When MgZnTe2 (Cm, No. 8) is calculated with r²SCAN+rVV10 and r²SCAN, the strongest Raman line is 52 cm-1, the strongest Raman line percent of area is 26, the strongest Raman line efficiency is 50 ×10⁻⁹ per cm per sr, the total Raman efficiency is 200 ×10⁻⁹ per cm per sr and the mean electronic permittivity is 6.22.
We ran HSE06 on AgSeO4 (C2/c, No. 15) and found that its electronic permittivity is 3.73, its refractive index is 1.93, its birefringence is 0.320, its reflectance below the gap is 0.101 and its electronic polarisability is 10.6 Å³ per formula unit.
When Ni3Pt2 (P-1) is calculated with r2SCAN, the states at the Fermi level per eV per atom of its element (Ni 3d) is 1.01 and the states at the Fermi level per eV per atom of its element (Pt 5d) is 0.54.
We ran r2SCAN on Sr3AlO (P4/mmm, No. 123) and found that its magnetic moment is 0.00 μB per atom.
When Ag2B2SSe3 (P1, No. 1) (ordered P1 structure with 42% unlike-atom pairs) is calculated with PET-OMat-S (machine-learned potential), the volume is 18.6 Å³ per atom.
We ran r²SCAN+rVV10 with HSE06 band edges on a tellurium vacancy in Al2SiTe (I-42d, No. 122) (at the defect's most favorable μ limit) and found that its formation energy with Fermi level at valence band top (charge +2) is 1.90 eV, its formation energy with Fermi level at valence band top (charge +1) is 2.49 eV and its formation energy with Fermi level at valence band top (charge 0) is 3.09 eV.
We ran r²SCAN+rVV10 on P63/mmc MoS2(0001) on I4/mmm Ca4As2O(001) and found that its work of separation is 0.53 J/m², its shortest distance across is 2.95 Å and its interface dipole is 0.98 eV.
When C14H24F4N4Ti (P-1, No. 2) is calculated with r²SCAN+rVV10 shifted to the HSE06 gap, the onset of direct absorption at 1 per μm is 3.52 eV, the theoretical onset above band gap is 0.01 eV, the onset of direct absorption at 10 per μm is 3.55 eV, the direct absorption at 589 nm is 0.00 per μm and the efficiency of an ideal solar cell 0.5 μm thick by direct absorption is 1.2 %.